DFT results

Q: What does r2SCAN give for Ge$_{2}$Ir$_{2}$Sr (space group I4/mmm)?
A: The cell volume V (Z = 2) is 190.4 Å³.

Q: What does r2SCAN give for Hg$_{2}$STe$_{2}$Zn (space group I$\bar{4}$m2)?
A: The cell volume V is 359.0 Å³ and the number of formula units Z is 2.

Task: estimate the LDA result for InAlO3 (space group R32).
Answer: cell volume V (hexagonal axes, Z = 6) 310.0 Å³

Task: estimate the r2SCAN result for InN$_{5}$Sc$_{3}$Y (space group Imm2).
Answer: cell volume V (Z = 2) 246.1 Å³

Q: What does HSE06 give for CdMg$_{3}$STe$_{4}$Zn (space group Cm)?
A: The cell volume V is 615.6 Å³ and the number of formula units Z is 2.

Q: What does MACE-MPA-0 (machine-learned potential) give for Sc2TiS4 (space group Cmmm)?
A: The cell volume V is 267.0 Å³ and the number of formula units Z is 2.

Q: What does r2SCAN+rVV10 give for Rb$_{2}$LiCmBr$_{6}$ (space group Fm$\bar{3}$m)?
A: The cell volume V is 1318 Å³ and the number of atoms in the cell is 40.

Task: estimate the PBEsol result for 2H-SZn.
Answer: cell volume V 76.94 Å³, number of formula units Z 2 and volume per atom 19.24 Å³

Task: estimate the r2SCAN result for B$_{5}$ThY (space group C2/c).
Answer: cell volume V (56 atoms) 733.6 Å³ and volume per atom 13.10 Å³

Task: estimate the r2SCAN+rVV10 result for CsRbAsP2 (space group Fmmm).
Answer: cell volume V 1343 Å³, number of formula units Z 8 and volume per atom 33.58 Å³

Task: estimate the r2SCAN result for CoCr$_{3}$Mn (space group I4mm) (remark: doubtful).
Answer: cell volume V (10 atoms) 128.4 Å³

Task: estimate the r2SCAN+rVV10 result for S$_{2}$Si (space group P2$_{1}$/c).
Answer: cell volume V (Z = 4) 274.7 Å³ and volume per atom 22.89 Å³

Q: What does PET-OMAD-S (machine-learned potential) give for AlB2-type ScB2 (space group P6/mmm)?
A: The cell volume V is 29.48 Å³ and the number of formula units Z is 1.

Task: estimate the HSE06 result for Ag$_{2}$BaP$_{4}$ (space group Fddd).
Answer: cell volume V 1302 Å³, number of formula units Z 8 and volume per atom 23.25 Å³

Task: estimate the r2SCAN+rVV10 result for suolunite (Ca$_{2}$Si$_{2}$O$_{5}$(OH)$_{2}$·H$_{2}$O) (space group Fdd2).
Answer: cell volume V 1290 Å³, number of formula units Z 8 and volume per atom 10.08 Å³

Task: estimate the PET-OMat (a learned potential that was trained on PBE), at its own relaxed structure and not DFT's result for Os$_{2}$Si$_{3}$ (space group Pbcn).
Answer: cell volume V 571.2 Å³ and number of formula units Z 8

Task: estimate the HSE06 result for Pb5STe4 (space group R3m).
Answer: cell volume V (hexagonal axes, 30 atoms) 1311 Å³ and volume per atom 43.70 Å³

Task: estimate the r2SCAN result for Ga$_{2}$Ni$_{6}$Y$_{3}$ (space group Im$\bar{3}$m).
Answer: cell volume V 693.4 Å³ and number of atoms in the cell 44

Q: What does r2SCAN give for La2SiN3 (space group Cmce)?
A: The cell volume V (Z = 8) is 718.1 Å³.

Task: estimate the r2SCAN+rVV10 result for AsInSeSi (space group R3m).
Answer: cell volume V (hexagonal axes) 310.9 Å³, number of formula units Z 3 and volume per atom 25.91 Å³

Task: estimate the MACE-MPA-0 (machine-learned potential) result for K2O (space group P42/mnm).
Answer: cell volume V 161.9 Å³, number of atoms in the cell 6 and volume per atom 26.98 Å³

Q: What does r2SCAN give for CuNiTe (space group P4/nmm)?
A: The cell volume V (Z = 2) is 95.70 Å³.

Q: What does HSE06 give for Ca$_{7}$O$_{24}$SnTi$_{8}$ (space group I$\bar{4}$m2)?
A: The cell volume V is 896.8 Å³ and the number of atoms in the cell is 80.

Q: What does HSE06 give for ZnGe2O5 (space group Pmma)?
A: The cell volume V is 209.1 Å³ and the number of formula units Z is 2.

Task: estimate the PET-OMat-S (machine-learned potential) result for GaSb (space group I$\bar{4}$m2).
Answer: cell volume V (Z = 2) 96.97 Å³

Q: What does vdW-DF2 give for OSn (space group P6$_{3}$mc)?
A: The cell volume V (Z = 4) is 180.2 Å³ and the volume per atom is 22.52 Å³.

Q: What does PBEsol give for AgH$_{8}$Li$_{3}$N$_{4}$ (space group I$\bar{4}$)?
A: The cell volume V (32 atoms) is 263.8 Å³.

Task: estimate the PBEsol result for Mo$_{3}$Ta$_{2}$ (space group P4/mmm).
Answer: cell volume V 161.3 Å³ and number of atoms in the cell 10

Q: What does PBEsol give for CCuNb$_{2}$S$_{2}$ (space group P3m1)?
A: The cell volume V (Z = 1) is 85.58 Å³.

Task: estimate the PBEsol result for GaMnPt$_{2}$ (space group Fm$\bar{3}$m).
Answer: cell volume V (Z = 4) 232.0 Å³ and volume per atom 14.50 Å³

Q: What does r2SCAN+U give for AgCo$_{3}$Cs$_{2}$F$_{12}$ (space group C2/m)?
A: The cell volume V is 574.2 Å³ and the number of formula units Z is 2.

Q: What does PBEsol give for Co$_{4}$NbTi$_{3}$ (space group P4/mmm)?
A: The cell volume V (Z = 1) is 102.5 Å³.